Q: What does r2SCAN meta-GGA give for Mo₄Hf₉Ge [P6₃/mmc, #194]?
A: The shear modulus is 63.7 GPa, the Young modulus is 167 GPa, the negative ratio of transverse to axial strain is 0.31, the crystallographic density D_x is 12.2 g/cc, the inverse volume compressibility is 143 GPa and the universal anisotropy is 0.13.

Task: estimate the HSE06 hybrid DFT result for MnBAsO [Pmc2₁, #26].
Answer: net magnetization 0.00 Bohr magnetons per atom

Q: What does HSE06 hybrid DFT give for a neutral Te-on-Cd antisite defect (TeCd) in In₂CdSeTe₃ [P1, #1] (calculated in a cell of 35 atoms)?
A: The computed largest E_g near the Fermi energy is 1.412 eV and the computed energy gap between occupied and unoccupied states is 1.412 eV.

Task: estimate the r2SCAN+rVV10 result for Ga₂HgRb₂Cl₆ [P-1, #2].
Answer: energy above the convex hull 77 meV per atom, cohesion energy 3.02 eV per atom, crystallographic density D_x 3.29 g/cc and heat of formation with spin-orbit effects included -1.522 eV per atom

Task: estimate the PET-MAD-S 1.6 (machine-learned potential) result for Zn₂SeTe [R3m, #160].
Answer: softest optical mode frequency at q = 0 (negative if unstable) 40.29 cm-1

Task: estimate the r2SCAN+SOC result for NbTaCu₆S₈ [P-4m2, #115].
Answer: intrinsic S at T = 900 K (DOS scattering model) 151 μV/K

Q: What does r2SCAN meta-GGA give for Zn₄Ba₃Si₂ [C2/m, #12]?
A: The main component V_zz of the EFG tensor at Si is 0.79 ×10²¹ V/m².

Task: estimate the HSE06 hybrid DFT result for vanadium tribromide [C2/c, #15].
Answer: computed band-gap energy 2.58 eV

Task: estimate the r2SCAN meta-GGA result for CsInS₂O₈ [P-3, #147].
Answer: energy offset between the first and second valence bands 0.00 eV

Task: estimate the r2SCAN with HSE06 band edges result for Fe on the Cu site (FeCu) in GaCuOS [P2₁/c, #14].
Answer: (1+/0) defect level above the top of the valence band 1.06 eV

Task: estimate the r2SCAN+rVV10 result for tetragonal NbP(101) grown on trigonal BaZnO₂(10-10).
Answer: shortest nearest-neighbour distance across the interface 1.94 Å and interface dipole potential 2.62 eV

Task: estimate the r2SCAN meta-GGA result for GaZrSc₂C [P4/mmm, #123].
Answer: CIE L* 77, CIELAB a* (+ red, − green) 0.00, CIE b* -3 and CIE 1976 a,b chroma 3

Task: estimate the r2SCAN meta-GGA result for MgCu4ZnGa2 [P4/mmm].
Answer: ΔE_f -0.11 eV per atom

Q: What does r2SCAN+rVV10 give for PtMn₂Te₆ [P-31m, #162]?
A: The mean Bader basin volume V_Bader of Mn is 12.6 Å³, the mean Bader basin volume V_Bader of Pt is 20.5 Å³ and the mean Bader basin volume V_Bader of Te is 31.6 Å³.

Q: What does HSE06 hybrid DFT give for Rh2NiPtAl4 [Amm2] (at 10 GPa) (remark: doubtful: the average over energy may be far from the value at the Fermi level itself, and can even change the other way)?
A: The D(E) averaged from about 0.2 eV below to about 0.2 eV above E_F is 0.262 states/eV per atom.

Q: What does r2SCAN meta-GGA give for Au₂AgCuMg₂Sc₂ [P-4m2, #115]?
A: The imaginary dielectric function ε_2 (interband only) at 0.5 eV is 95, the imaginary dielectric function ε_2 (interband only) at 0.75 eV is 54, the imaginary dielectric function ε_2 (interband only) at 1 eV is 23, the imaginary dielectric function ε_2 (interband only) at 1.25 eV is 12, the imaginary dielectric function ε_2 (interband only) at 1.5 eV is 7.7 and the imaginary dielectric function ε_2 (interband only) at 2 eV is 6.5.

Q: What does r2SCAN meta-GGA give for RhInSr₂O₅ [Cmc2₁, #36]?
A: The energy above the convex hull is 114 meV per atom, the cohesion energy is 4.94 eV per atom and the crystallographic density D_x is 6.27 g/cc.

Task: estimate the r2SCAN meta-GGA result for VRhAl5 [P4/mmm].
Answer: V atomic magnetic moment μ(V) 1.86 Bohr magnetons

Task: estimate the r2SCAN+U result for SrCoP₂O₈ [C2/m, #12].
Answer: Néel point 11 K, mean-field ordering temperature 31 K and Weiss constant θ -54 K

Q: What does HSE06 hybrid DFT give for Pb2ZnO2Br2 [C2/m]?
A: The computed minimum direct band gap is 3.37 eV, the computed band gap with SOC is 2.97 eV and the computed minimum direct band gap with spin-orbit coupling is 3.12 eV.

Q: What does r2SCAN+rVV10 give for cubic CuCl(110) grown on cubic Bi₄Ge₃O₁₂(110)?
A: The separation work is 0.569 J/m2, the shortest nearest-neighbour distance across the interface is 1.82 Å and the interface dipole potential is 0.155 eV.

Task: estimate the DFT-LDA result for C₆H₁₅Cl₃CuN₂O [Pna2₁, #33] (at p = 0.5 GPa) (remark: doubtful: the run may have ended in a false, metastable or unconverged electronic or spin state).
Answer: largest local magnetic moment (spin contribution) 0.000 Bohr magnetons

Q: What does r2SCAN and r2SCAN+rVV10 give for VAg₃Te₄ [P-43m, #215]?
A: The optical permittivity ε_opt is 8.23, the ionic dielectric constant is 1.04, the refractive index (RI) is 2.87, the birefringence Δn is 0.000, the electronic zero-frequency reflectivity R(0) is 0.233 and the electronic polarisability is 42.5 Å³ per formula unit.

Task: estimate the r2SCAN+U result for Tl₂Co(SO₄)₂·6H₂O Tutton salt.
Answer: main component V_zz of the EFG tensor at S -0.75 ×10²¹ V/m², η of the EFG at S 0.59, magnitude of the S quadrupole coupling constant 1.26 MHz and highest-frequency S NQR line 0.668 MHz